At the r2SCAN meta-GGA level, Mg4TaAg5 (P4/mmm) shows a unit-cell volume (Z = 1) of 176.7 Å³.
At the r2SCAN+rVV10 level, trigonal MnCu2S2 (P-3m1, #164) shows a unit-cell volume of 75.70 Å³ and a number of atoms in the cell of 5.
At the r2SCAN+U level, orthorhombic Ba2CoSe2O6Cl2 (Pnnm, #58) shows a unit-cell volume (26 atoms) of 464.4 Å³.
At the r2SCAN+rVV10 level, orthorhombic ZnRb2Se2 (Ibam, #72) shows a unit-cell volume of 631.8 Å³ and a number of formula units Z of 4.
According to r2SCAN meta-GGA, tetragonal B7N5Sb2 (I-4m2, #119) has a unit-cell volume (28 atoms) of 261.7 Å³.
At the r2SCAN meta-GGA level, ZrTi2Co3 (P4/mmm) shows a unit-cell volume (6 atoms) of 86.04 Å³.
At the DFT (PBE) level, Y3Ni2In (Amm2) shows a unit-cell volume (Z = 2) of 273.6 Å³ and a volume per atom of 22.80 Å³.
According to DFT (PBE), orthorhombic CoVB3 (Cmcm, #63) has a unit-cell volume (Z = 4) of 156.6 Å³.
At the rev-vdW-DF2 level, trigonal SnReS2Se2 (P3m1, #156) shows a unit-cell volume of 130.6 Å³ and a number of formula units Z of 1.
According to PET-MAD-S 1.6 (machine-learned potential), trigonal ZnHgTe2 (P3m1, #156) has a unit-cell volume of 127.6 Å³ and a number of formula units Z of 1.
At the PET-OMAD-S (machine-learned potential) level, monoclinic Ba6Se4S (C2/m, #12) shows a unit-cell volume of 817.8 Å³ and a number of atoms in the cell of 22.
According to DFT (PBEsol), orthorhombic Hg3Zn2SeTe4 (Immm, #71) has a unit-cell volume of 491.0 Å³ and a number of formula units Z of 2.
According to r2SCAN meta-GGA, tetragonal MnLa3O3NTe (P4/nmm, #129) has a unit-cell volume (Z = 2) of 350.6 Å³ and a volume per atom of 19.48 Å³.
According to r2SCAN+SOC, orthorhombic IrZr (Cmcm, #63) has a unit-cell volume (Z = 8) of 282.7 Å³.
According to SevenNet-0 (machine-learned potential), trigonal Zr3CN2 (P-3m1, #164) has a unit-cell volume of 75.61 Å³, a number of atoms in the cell of 6 and a volume per atom of 12.60 Å³.
According to PET-OMAD-S (machine-learned potential), orthorhombic InAlSb2 (Amm2, #38) has a unit-cell volume (24 atoms) of 600.7 Å³.
According to DFT (PBEsol), trigonal BiInAg3Ni (P3m1, #156) has a unit-cell volume of 111.5 Å³ and a number of formula units Z of 1.
At the DFT (PBEsol) level, monoclinic MgCaO4 (P21/c, #14) shows a unit-cell volume (Z = 2) of 132.6 Å³.
According to r2SCAN meta-GGA, CaTi63 (Fmm2) has a unit-cell volume of 4475 Å³ and a number of formula units Z of 4.
According to r2SCAN meta-GGA, Be8SiB4 (R3m) has a unit-cell volume (hexagonal axes) of 309.3 Å³ and a number of atoms in the cell of 39.
According to r2SCAN+rVV10, hexagonal Nb2RuO7 (P63/mmc, #194) has a unit-cell volume (20 atoms) of 201.0 Å³.
At the r2SCAN meta-GGA level, orthorhombic Sn4FeY2 (Amm2, #38) shows a unit-cell volume of 342.3 Å³ and a number of formula units Z of 2.
At the r2SCAN meta-GGA level, Hf4PtSi5 (P21/m) shows a unit-cell volume of 336.2 Å³ and a number of atoms in the cell of 20.
According to DFT (PBEsol), monoclinic Ca5Ba2 (C2/m, #12) has a unit-cell volume (Z = 2) of 632.2 Å³ and a volume per atom of 45.16 Å³.
According to r2SCAN meta-GGA, rhombohedral IrLiTe2 (R-3m, #166) has a unit-cell volume (hexagonal axes, Z = 3) of 280.3 Å³ and a volume per atom of 23.36 Å³.
At the r2SCAN meta-GGA level, orthorhombic CuSbTe2 (Pnma, #62) shows a unit-cell volume (Z = 4) of 469.3 Å³.
According to DFT-LDA, orthorhombic Ir3Nb2 (Immm, #71) has a unit-cell volume (10 atoms) of 151.0 Å³.
According to vdW-DF-C09, cubic ZnPd4Hf (F-43m, #216) has a unit-cell volume (Z = 4) of 383.6 Å³.
At the DFT-LDA level, tetragonal B3As2Sb (P-4m2, #115) shows a unit-cell volume of 179.3 Å³ and a number of atoms in the cell of 12.
According to HISS, ZnCrP2O7 (P1) has a unit-cell volume of 123.6 Å³ and a number of formula units Z of 1.
At the B3LYP level, spinel ZnCr2S4 (Fd-3m) shows a unit-cell volume of 1048 Å³, a number of atoms in the cell of 56 and a volume per atom of 18.71 Å³.
According to r2SCAN+rVV10, Zn3Bi4Sb2 (P-1) has a unit-cell volume of 495.7 Å³, a number of formula units Z of 2 and a volume per atom of 27.54 Å³.